Computed values

SevenNet-0 (machine-learned potential) predicts that SrSiF6 (Fm-3m, #225) has a volume of the unit cell of 567.9 Å³ and a number of formula units Z of 4.

r²SCAN predicts that FrKNaSb (P-3m1) has a volume of the unit cell of 348.7 Å³ and a number of atoms in the cell of 8.

r2SCAN+rVV10 gives K2IF (P4/nmm, #129) a volume of the unit cell of 240.6 Å³ and a number of atoms in the cell of 8.

r²SCAN predicts that V2BaO6 (C222, #21) has a volume of the unit cell of 851.6 Å³ and a number of formula units Z of 6.